At the r2SCAN+rVV10 with HSE06 band edges level, a vacant Cs site (Va_Cs) in CsOH·3H2O (#14) (in the growth limit that most favours this defect) (remark: further charges may be stable) shows a formation energy with Fermi level at valence band top (charge 0) of 1.64 eV and a formation energy with Fermi level at valence band top (charge -1) of 4.04 eV.
According to r2SCAN, Tl3Cu2PdF9 (P-3m1) has a spin polarisation at Fermi level of -100 %.